Calculated properties

crystal	space group	theory	remark	result
Cs3KAu2AsP	#6	PET-MAD-S 1.6 (machine-learned potential)	-	unit-cell volume 275.9 Å³; number of atoms in the cell 8
IrGa2	#225	optB88-vdW	-	cell volume 211.7 Å³; number of atoms in the cell 12; volume per atom 17.65 Å³
Rb3Ca2Cl7	#139	r2SCAN+rVV10	-	unit cell volume (24 atoms) 757.0 Å³
CsInSi2S6	I4/mcm	r2SCAN+rVV10	-	unit cell volume (40 atoms) 1208 Å³
TlMo3Re3Te6Se2	#146	r2SCAN+rVV10	-	unit cell volume (hexagonal axes) 1098 Å³; number of formula units Z 3
MgPt2Si	P63/mmc	DFT-r2SCAN	-	unit cell volume 127.0 Å³; number of formula units Z 2
PbGeC2	#115	optB88-vdW	-	volume of the unit cell 61.16 Å³; number of atoms in the cell 4
IrTe2	#164	SevenNet-0 (machine-learned potential)	-	cell volume (Z = 1) 75.25 Å³
ScPdSi	Pnma	DFT-r2SCAN	-	unit cell volume (12 atoms) 198.4 Å³
Ni5In4Sn	#8	DFT-PBEsol	-	unit cell volume (Z = 2) 324.2 Å³; volume per atom 16.21 Å³
TaZn2Ga	P4/mmm	DFT-r2SCAN	-	cell volume V 59.36 Å³; number of atoms in the cell 4
AlGaSSe2	Cc	DFT-PBEsol	doubtful: it relaxed to a cell whose proportions differ from the given one's by over 8%	conventional cell volume (Z = 4) 472.9 Å³
Li3VSe4	#121	DFT-r2SCAN	-	unit-cell volume 383.2 Å³; number of atoms in the cell 16
Ta2O5	#65	DFT-PBE	-	cell volume 196.4 Å³; number of formula units Z 2; volume per atom 14.03 Å³
LiICl2	#166	DFT (LDA)	-	unit cell volume (hexagonal axes) 345.0 Å³; number of atoms in the cell 12
InP	-	PBEsol+D3(BJ)	-	cell volume 197.0 Å³; number of atoms in the cell 8